formula  space group  functional  result
monoclinic MoF5  C2/m  r2SCAN+U+rVV10  effective mass of electrons at an angle of 3° to the normal of the ab plane 10 m₀; electron m* at 3° relative to the a axis 21 m₀
rhombohedral HgGa4P4Se  R3m  r2SCAN  density 5.23 g/cm3; decomposition energy ΔE_d (compound minus competing phases) 29 meV atom⁻¹; crystal binding energy relative to isolated atoms 3.23 eV per atom
Sr4MoO6  C2/c  r2SCAN+U  one-dimensional r.m.s. amplitude of vibration of strontium atoms at 0 K 0.040 Å; one-dimensional r.m.s. amplitude of vibration of molybdenum atoms at 0 K 0.032 Å; one-dimensional r.m.s. amplitude of vibration of oxygen atoms at 0 K 0.059 Å
C6H8I4N4Pb  C2/c  r2SCAN shifted to the HSE06 gap + spin-orbit coupling  589 nm refractive index for polarization 22° off the c-axis 2.26; refractive index for 589 nm light polarised parallel to the b-axis 2.54; refractive index at 589 nm in a direction 31° from the a axis 2.60